Simulation summary

Q: What does DFT (r2SCAN) give for TaSi2N4 [P-6m2]?
A: The conventional cell volume is 82.04 Å³ and the number of atoms in the cell is 7.

Q: What does vdW-DF give for AuO [P42/mmc]?
A: The conventional cell volume (4 atoms) is 65.72 Å³.

Q: What does DFT (PBEsol) give for Au3Si [No. 65]?
A: The conventional cell volume is 133.8 Å³ and the number of formula units Z is 2.

Q: What does SevenNet-l3i5 (machine-learned potential) give for wurtzite GaN [P63mc]?
A: The conventional cell volume is 46.91 Å³, the number of atoms in the cell is 4 and the volume per atom is 11.73 Å³.

Q: What does DFT (LDA) give for Al3GaP2Sb2 [No. 160]?
A: The conventional cell volume (hexagonal axes, 24 atoms) is 582.5 Å³.

Task: estimate the DFT (LDA) result for InSr2Zn6 [No. 164].
Answer: conventional cell volume (Z = 1) 173.9 Å³

Q: What does DFT (PBEsol) give for MgPt2Si2 [No. 63]?
A: The conventional cell volume is 326.3 Å³ and the number of atoms in the cell is 20.

Q: What does DFT (r2SCAN) give for EuGeLi2Se4 [No. 121]?
A: The conventional cell volume is 379.7 Å³, the number of atoms in the cell is 16 and the volume per atom is 23.73 Å³.

Task: estimate the DFT (r2SCAN) result for Cr3Ga2Mn [No. 99].
Answer: conventional cell volume (Z = 1) 72.16 Å³ and volume per atom 12.03 Å³

Q: What does DFT (r2SCAN) give for lanthanum lutetium oxide (LaLuO3) [No. 156]?
A: The conventional cell volume is 73.15 Å³ and the number of formula units Z is 1.

Q: What does DFT (r2SCAN) give for LiO6Pb2Re [No. 225]?
A: The conventional cell volume is 496.7 Å³ and the number of formula units Z is 4.

Q: What does DFT (PBEsol) give for GeSb2Se2Te2 [No. 44]?
A: The conventional cell volume is 401.9 Å³, the number of formula units Z is 2 and the volume per atom is 28.71 Å³.

Q: What does SOGGA give for CGaHf2 [No. 194]?
A: The conventional cell volume is 126.5 Å³, the number of atoms in the cell is 8 and the volume per atom is 15.81 Å³.

Task: estimate the SevenNet-l3i5 (machine-learned potential) result for PuSb [Fm-3m].
Answer: conventional cell volume (8 atoms) 245.7 Å³

Q: What does r2SCAN+U give for Mn6O33Sb16Zn2 [No. 1]?
A: The conventional cell volume (Z = 1) is 909.7 Å³.

Task: estimate the hybrid DFT (HSE06) result for Mn6O8Ti [No. 225].
Answer: conventional cell volume (Z = 4) 683.4 Å³ and volume per atom 11.39 Å³

Q: What does DFT (PBEsol) give for Ag2AlGaSSe3 [No. 1]?
A: The conventional cell volume (8 atoms) is 185.6 Å³.

Q: What does DFT (r2SCAN) give for Au6HfY2 [No. 12]?
A: The conventional cell volume is 365.6 Å³ and the number of atoms in the cell is 18.

Task: estimate the DFT (PBE) result for Au6Hg13Ni3Sr4 [No. 187].
Answer: conventional cell volume 627.6 Å³, number of formula units Z 1 and volume per atom 24.14 Å³

Q: What does SevenNet-0 (machine-learned potential) give for C2Hf4InLi [No. 187]?
A: The conventional cell volume is 146.5 Å³, the number of atoms in the cell is 8 and the volume per atom is 18.32 Å³.

Q: What does PET-OMat-S (machine-learned potential) give for Hg2Mg3Se3Te2 [No. 8]?
A: The conventional cell volume (20 atoms) is 621.5 Å³.

Q: What does DFT (r2SCAN) give for As2Cs5Ni [No. 164]?
A: The conventional cell volume is 405.4 Å³ and the number of atoms in the cell is 8.

Task: estimate the MACE-MPA-0 (machine-learned potential) result for Bi2Zn3 [No. 224].
Answer: conventional cell volume (10 atoms) 283.0 Å³ and volume per atom 28.30 Å³

Q: What does DFT (PBEsol) give for C2NbTa2 [No. 166]?
A: The conventional cell volume (hexagonal axes, Z = 3) is 188.7 Å³.

Task: estimate the DFT (PBEsol) result for Au2TiIn [Fm-3m].
Answer: conventional cell volume 282.4 Å³ and number of formula units Z 4

Task: estimate the DFT (LDA) result for thallium arsenic selenide (Tl3AsSe3) [No. 160].
Answer: conventional cell volume (hexagonal axes, Z = 3) 564.0 Å³

Task: estimate the RPBE result for hcp metallic silver [No. 194].
Answer: conventional cell volume (2 atoms) 37.74 Å³

Task: estimate the DFT (PBEsol) result for CaVB4 [P6/mmm].
Answer: conventional cell volume (Z = 1) 56.81 Å³

Q: What does hybrid DFT (HSE06) give for wurtzite cadmium(II) selenide [No. 186]?
A: The conventional cell volume (4 atoms) is 116.0 Å³.

Q: What does DFT (r2SCAN) give for B5PbZr3 [No. 164]?
A: The conventional cell volume is 232.4 Å³, the number of atoms in the cell is 18 and the volume per atom is 12.91 Å³.

Task: estimate the PET-OMAD-S (machine-learned potential) result for Ga2N4SnZn [No. 6].
Answer: conventional cell volume (8 atoms) 99.18 Å³

Task: estimate the SCAN+rVV10 result for Ag2Al3 [No. 139].
Answer: conventional cell volume (10 atoms) 163.3 Å³ and volume per atom 16.33 Å³